First-principles data

Formula & Space group & System & Theory & Remark & Result \\
\hline
PtV & P4/mmm, #123 & (101) surface plane, terminated by PtV over PtV & r2SCAN & - & surface energy 2.26 J/m² \\
MoS2Se2W & P-6m2, #187 & F_S & r2SCAN+rVV10 with HSE06 band edges & - & emission width at 300 K (electron capture at charge +1) 0.36 eV \\
a-TiLaHfOx (Ti:La:Hf = 48:35:17) & - & - & r2SCAN+rVV10 & a learned potential made the glass & harmonic heat capacity (100 K) 0.174 J/(g K); harmonic heat capacity (150 K) 0.260 J/(g K); harmonic heat capacity (200 K) 0.327 J/(g K); harmonic heat capacity (250 K) 0.375 J/(g K); harmonic heat capacity (300 K) 0.411 J/(g K); harmonic heat capacity (400 K) 0.456 J/(g K) \\
Ag2YZn2 & I4/mmm, #139 & - & r2SCAN & - & resistivity times mean free path along worst axis 11.3 ×10⁻¹⁶ Ω m² \\